[MACE-MPA-0 (machine-learned potential)] monoclinic PtPd6 (C2/m, No. 12): conventional cell volume (14 atoms) = 216.5 Å³
[r2SCAN+rVV10] orthorhombic Co2NCl (Pna2_1, No. 33): unit cell volume = 225.6 Å³, number of formula units Z = 4
[CAM-B3LYP] Li5TaO5 (C2/m): unit cell volume = 211.7 Å³, number of formula units Z = 2, volume per atom = 9.621 Å³
[PET-OMat-S (machine-learned potential)] tetragonal Al5PtRu4 (P4/mmm, No. 123): conventional cell volume (10 atoms) = 137.4 Å³
[vdW-DF-cx] Sr2TiTaO6 (P4/mmm): unit-cell volume = 125.1 Å³, number of atoms in the cell = 10
[PBE] Pu3Ru2Tl (P4/mmm): unit cell volume (12 atoms) = 263.8 Å³, volume per atom = 21.98 Å³
[r2SCAN+D4] CdI2-type GeS2: unit-cell volume = 59.76 Å³, number of atoms in the cell = 3, volume per atom = 19.92 Å³
[PBEsol] orthorhombic ordered In0.75Al0.25Sb (Pmm2, No. 25): volume of the conventional unit cell (8 atoms) = 265.4 Å³, volume per atom = 33.17 Å³
[HSEsol] orthorhombic AuRbTe (Pmma, No. 51): conventional cell volume = 215.2 Å³, number of atoms in the cell = 6
[r2SCAN] hexagonal MoTiAs (P-62m, No. 189): cell volume V (Z = 3) = 139.8 Å³
[HSEsol] triclinic Sn12Al23AgTe12 (P1, No. 1): volume of the conventional unit cell (48 atoms) = 1416 Å³
[SevenNet-l3i5 (machine-learned potential)] LaAuZn2In (I-4m2): cell volume V = 217.6 Å³, number of formula units Z = 2
[r2SCAN] cubic Mn7PbO12: volume of the conventional unit cell (Z = 2) = 408.0 Å³
[r2SCAN+rVV10] triclinic Ga4Sr3O9 (P-1, No. 2): unit cell volume = 478.1 Å³, number of atoms in the cell = 32, volume per atom = 14.94 Å³
[PBEsol] trigonal Sr6SbP5 (P31m, No. 157): unit-cell volume (12 atoms) = 349.2 Å³
[BEEF-vdW] trigonal Al2CrMo3C2 (P3m1, No. 156): cell volume = 102.7 Å³, number of atoms in the cell = 8
[r2SCAN+rVV10] tetragonal SnCsBrCl2 (P4/mbm, No. 127): volume of the conventional unit cell (10 atoms) = 344.8 Å³
[r2SCAN] trigonal Sn3Pb3SSe5 (P3m1, No. 156): unit cell volume (12 atoms) = 336.6 Å³
[r2SCAN+rVV10] rhombohedral Mn2GeSe5 (R-3m, No. 166): unit cell volume (hexagonal axes, 48 atoms) = 1023 Å³
[r2SCAN] tetragonal TlZnCsF4 (I4mm, No. 107): cell volume V = 255.3 Å³, number of formula units Z = 2
[r2SCAN] orthorhombic CsTlN2O6 (Pmm2, No. 25): unit cell volume = 165.8 Å³, number of atoms in the cell = 10
[PBEsol] tetragonal TiEuO3: conventional cell volume (Z = 4) = 231.3 Å³, volume per atom = 11.57 Å³
[GFN1-xTB (tight binding)] rhombohedral Al4InNP4 (R3m, No. 160): conventional cell volume (hexagonal axes) = 624.5 Å³, number of formula units Z = 3
[PBEsol] In4SiGeS2Te4 (Amm2): cell volume = 614.9 Å³, number of formula units Z = 2